Simulation summary

Q: What does r2SCAN meta-GGA give for orthorhombic Ba6Au5Sb in Immm?
A: The volume is 33 Å³/atom.